Calculated properties

We ran r2SCAN + SOC on mobile holes (h⁺) in chalcopyrite Ga0.5Al0.5As in I-42d, tetragonal and found that its Seebeck coefficient at 900 K (doping 1e+18 per cm³) is 654 μV/K, its Seebeck coefficient at 900 K (doping 1e+19 per cm³) is 457 μV/K, its Seebeck coefficient at 900 K (doping 1e+20 per cm³) is 268 μV/K and its Seebeck coefficient at 900 K (doping 1e+21 per cm³) is 121 μV/K.

We ran r²SCAN on a neutral vacant Cu site in o-CsCu5S3 (in the copper-rich limit) and found that its formation energy is -0.31 eV.

In the lab, TlCl (CsCl type, Pm-3m) shows a longitudinal speed of sound of 2.276 km/s (300 K, Hill average from single-crystal constants, ultrasonic pulse) and a transverse speed of sound of 1.159 km/s (298 K, Hill average from single-crystal constants, ultrasonic pulse). In the lab, TlCl (Pm-3m) shows a Debye temperature of 125 K. We ran r2SCAN+rVV10 on the thallium chloride TlCl in Cmcm, orthorhombic and found that its bulk over shear modulus is 2.95, its longitudinal sound speed is 2.29 km/s, its transverse sound speed is 1.11 km/s, its mean sound speed is 1.24 km/s, its Debye temperature is 120 K and its minimum lattice thermal conductivity is 0.26 W/(m K).

When the intermetallic HoCo3Cu2(10-11) surface in P6/mmm, hexagonal (outermost layer Cu, subsurface Co and, on the other side, outermost layer HoCo2, subsurface Cu) is calculated with r²SCAN, the mean surface energy is 1.97 J/m² and the mean tensile surface stress averaged over directions is 1.4 N/m.

We ran r2SCAN+U on MnFe(PO4)2 in Pmn21 (at 300 K) and found that its frequency below which heat is carried (50%) is 68 cm-1 and its frequency below which heat is carried (90%) is 166 cm-1.

When intermetallic CsGa3 in I-4m2, tetragonal is calculated with HSE06 + SOC, the undoped Seebeck coefficient (a, 300 K) is 208 μV/K, the undoped Seebeck coefficient (a, 600 K) is 138 μV/K, the undoped Seebeck coefficient (a, 900 K) is 90 μV/K, the undoped Seebeck coefficient (c, 300 K) is -257 μV/K, the undoped Seebeck coefficient (c, 600 K) is -173 μV/K and the undoped Seebeck coefficient (c, 900 K) is -168 μV/K.

When the yttrium iron silicide YFe6Si6 in P6/mmm, hexagonal is calculated with r²SCAN, the volume is 13.0 Å³/atom.

We ran LDA on Te2Se in P63mc and found that its lowest optical phonon at the zone centre (negative if imaginary) is 27.75 cm⁻¹.

We ran GGA-PBEsol on Mn4BC in Pbcm, orthorhombic (periodic 2/2 multilayer) and found that its mean distance from C to its 10 nearest neighbours is 2.082 Å.

When the calcium lead magnesium chloride CaPbMgCl6 in P-31c, trigonal is calculated with r2SCAN+rVV10, the mean Bader basin volume (Ca) is 13.0 Å³, the mean Bader basin volume (Pb) is 24.4 Å³, the mean Bader basin volume (Mg) is 5.5 Å³ and the mean Bader basin volume (Cl) is 32.6 Å³.

When Cs3SO4H in P-43m (+2% uniaxial strain along [111], other dimensions held) is calculated with HSE, the calculated smallest direct gap is 4.089 eV, the hole mass (harmonic mean over directions) is 0.584 m_e, the energy relative to the unstrained cell is 0.621 meV/atom and the uniaxial stress, positive in tension is 0.603 GPa.

We ran r²SCAN on intermetallic Y2Rh3Au in R-3m, rhombohedral and found that its field gradient Vzz (Y) is -0.69 ×10²¹ V/m², its field gradient's asymmetry (Y) is 0.00, its field gradient Vzz (Rh) is -6.74 ×10²¹ V/m² and its field gradient's asymmetry (Rh) is 0.03.

Measurements on ZrTiO4 (Pbcn) find a formation enthalpy of -2024.1 kJ/mol (298 K). When ZrTiO4 in Cm is calculated with HSE, the formation energy is -3.40 eV/atom.

We ran HSE on Nb3W2Mo3 in Immm (+1% biaxial strain in the (001) plane) and found that its volume is 16.5 Å³/atom.

We ran BEEF-vdW on intermetallic Ag13In3 in Amm2, orthorhombic (+1% axial strain in the [100] direction) and found that its volume is 19.5 Å³/atom.

When the intermetallic Nb3Al2(100) surface in P4/mbm, tetragonal (thickness t = 17.4 Å) is calculated with GGA-PBEsol, the density of states within about 0.2 eV of the Fermi level is 0.636 states/eV per atom.